DFT-r2SCAN gives Cs2Co3(N3)8 (P21/c) an average Bader charge of Cs of 0.91 e, an average Bader charge of Co of 1.34 e and an average Bader charge of N of -0.24 e.

HSE06 with spin–orbit coupling predicts that TlMo3Te3 (P63/m) has a S<sub>undoped</sub>(300 K) of 25 μV K⁻¹, a S<sub>undoped</sub>(600 K) of 8 μV K⁻¹ and a S<sub>undoped</sub>(900 K) of 1 μV K⁻¹.

HSE06 with spin–orbit coupling predicts that hole-type charge carriers in CdMg<sub>2</sub>Se<sub>3</sub> (Cc) has a (S²σ/τ)_max at T = 300 K of 9.3 ×10¹⁰ W/(m K² s), a (S²σ/τ)_max at T = 600 K of 24 ×10¹⁰ W/(m K² s) and a (S²σ/τ)_max at T = 900 K of 36 ×10¹⁰ W/(m K² s).

r²SCAN+rVV10 and r²SCAN gives CdMgTeSe (Cc) an elastic stiffness C11 of 69.2 GPa, an elastic stiffness C12 of 27.9 GPa, an elastic stiffness C13 of 40.5 GPa, an elastic stiffness C22 of 69.0 GPa, an elastic stiffness C23 of 40.5 GPa and an elastic stiffness C33 of 57.4 GPa.

DFT-r2SCAN predicts that RhZnAgF<sub>6</sub> (P-31c) has an electron DOS effective mass of 15 m0, an effective density of states for electrons at T = 300 K of 1.4e+21 cm^-3, a ΔE to next CB of 0.00 eV, an effective mass of a hole (m*<sub>h</sub>) of 4.3 m0, an effective hole mass for density of states calculations of 7.6 m0 and a N<sub>v</sub> at 300 K of 5.3e+20 cm^-3.

r²SCAN+rVV10 predicts that cubic TiN(100) on rhombohedral Sb<sub>2</sub>Te<sub>3</sub>(0001) (remark: this method failed a lab check: work of separation) has a work of separation of 0.61 J/m².

DFT-r2SCAN predicts that GaZnCuSe<sub>3</sub> (Cm) has an electron DOS effective mass of 0.096 m0, an effective density of states for electrons at T = 300 K of 7.4e+17 cm^-3, a ΔE to next CB of 1.85 eV, an effective mass of a hole (m*<sub>h</sub>) of 0.62 m0, an effective hole mass for density of states calculations of 2.0 m0 and a N<sub>v</sub> at 300 K of 7.3e+19 cm^-3.

DFT-r2SCAN gives V2Ni3Ru (Cmmm) a vanadium electric field gradient (V<sub>zz</sub>) of 1.11 ×10²¹ V/m², a η of the EFG at V of 0.87, an absolute value of eQV_zz/h at the vanadium nucleus of 1.39 MHz, a V NQR frequency ν<sub>NQR</sub> (highest line) of 0.274 MHz, a ruthenium electric field gradient (V<sub>zz</sub>) of -4.96 ×10²¹ V/m² and a η of the EFG at Ru of 0.06.

DFT-r2SCAN gives Ni5Si3 (C2/c) a Ni 3d PDOS at E<sub>F</sub> (states/eV/Ni atom) of 0.54 and a Si 3p PDOS at E<sub>F</sub> (states/eV/Si atom) of 0.29.

DFT-r2SCAN gives Y3BiS6 (P21/m) (remark: has imaginary modes) an optical permittivity ε<sub>opt</sub> of 7.45, a refractive index n of 2.73, a birefringence of 0.166, a reflectance in the transparent region below the gap of 0.215, an electronic polarizability of 39.2 Å³ per formula unit and a maximum polar-mode LO frequency ω<sub>LO</sub> of 349 cm-1.

DFT-r2SCAN gives TiPt2Zn (I4/mmm) a Ti 3d PDOS at E<sub>F</sub> (states/eV/Ti atom) of 0.32, a Pt 5d PDOS at E<sub>F</sub> (states/eV/Pt atom) of 0.070 and a Zn 3d PDOS at E<sub>F</sub> (states/eV/Zn atom) of 0.003.

r²SCAN+rVV10 predicts that C<sub>15</sub>H<sub>9</sub>NO<sub>6</sub> (P-1) has a distance to the convex hull of 340 meV per atom, a cohesive energy per atom of 5.36 eV/atom and a ρ of 1.69 g/cm^3.

DFT-r2SCAN gives BaCu<sub>2</sub>Ge<sub>3</sub>O<sub>9</sub>·H<sub>2</sub>O (Cmcm) an average electron effective mass of 4.10 m0.

r²SCAN with spin–orbit coupling gives V4Cr3Co (Pmmm) an orbital contribution to the Co magnetic moment with spins oriented along the a axis of 0.046 μ_B and an orbital contribution to the Co magnetic moment with spins oriented along the c axis of 0.048 μ_B.

r²SCAN+rVV10 gives AcLa<sub>2</sub>Cs<sub>3</sub>S<sub>6</sub> (C2/m) a formation energy from the elements of -2.2 eV/atom.

DFT-r2SCAN gives PtPd<sub>8</sub>Nb<sub>2</sub> (C2/m) an ε″ (interband, 0.5 eV) of 77, an ε″ (interband, 0.75 eV) of 50, an ε″ (interband, 1 eV) of 48, an ε″ (interband, 1.25 eV) of 42, an ε″ (interband, 1.5 eV) of 40 and an ε″ (interband, 2 eV) of 35.

r²SCAN+rVV10 predicts that ScY<sub>3</sub>Sr<sub>3</sub>Te<sub>8</sub> (R-3m) has an ε″ (interband, 3 eV) of 4.4 and an ε″ (interband, 5 eV) of 8.3.

rVV10 gives hexagonal Mg<sub>3</sub>BN<sub>3</sub> (-1.5% equibiaxial strain in (0001)) a lowest ω<sub>opt</sub>(Γ) (< 0 if imaginary) of 52.32 cm-1.

r²SCAN shifted to the HSE06 gap predicts that Ho1 Na3 Sc2 Se6 (#12) has a n(0) of 2.43, an optical permittivity ε<sub>opt</sub> of 5.91, an index of refraction at 589 nm of 2.63, a long-wavelength Δn of 0.175, a birefringence value (Δn) at λ = 589 nm of 0.259 and a direct-transition absorption onset at α = 1 × 10⁴ cm⁻¹ of 3.10 eV.

DFT-r2SCAN predicts that Zn<sub>2</sub>Ru<sub>4</sub>Mn<sub>2</sub>Mo<sub>2</sub>TiSb (I4/mmm) has a ρ of 9.69 g/cm^3, a cohesive energy per atom of 4.58 eV/atom and a DOS at the Fermi level of 0.486 per eV per atom.

r²SCAN with spin–orbit coupling gives conduction electrons in Sc<sub>3</sub>Cu<sub>2</sub>CsTe<sub>6</sub> (C2/m) (remark: The undoped crystal's own electrons and holes change the coefficient by 10 μV/K or more up to 10¹⁹ per cm³ at 300 K, up to 10²⁰ at 600 K and up to 10²⁰ at 900 K, and the second set's often at heavier doping and lower temperature too. Those values, of which some even have their sign reversed, hang on the gap, and on giving electrons and holes the same relaxation time. r2SCAN usually makes a gap too narrow. HSE06 gives these bands a gap of 0.47 eV) a Seebeck coefficient α for a doping density of 1e+18/cm³ at 600 K of 20 μV K⁻¹, a Seebeck coefficient α for a doping density of 1e+19/cm³ at 600 K of -29 μV K⁻¹, a Seebeck coefficient α for a doping density of 1e+20/cm³ at 600 K of -208 μV K⁻¹ and a Seebeck coefficient α for a doping density of 1e+21/cm³ at 600 K of -85 μV K⁻¹.

DFT-HSE06 gives Co3Ta2S8 (Pbam) a calculated single-spin-channel band gap of 0.98 eV.

r²SCAN+rVV10 predicts that C15H21BrO (P21) has an average Bader charge of C of 0.06 e, an average Bader charge of H of 0.02 e, an average Bader charge of O of -1.21 e and an average Bader charge of Br of -0.22 e.

DFT-r2SCAN gives Ni<sub>9</sub>V<sub>2</sub>Sc (P4/mmm) a worst-axis ρ<sub>0λ</sub> of 48.8 ×10⁻¹⁶ Ω m².